First-principles data

Task: estimate the PET-MAD-S 1.6+D3(BJ) (machine-learned potential) result for cinnabar-type mercury telluride.
Answer: cell volume V (Z = 3) 189.8 Å³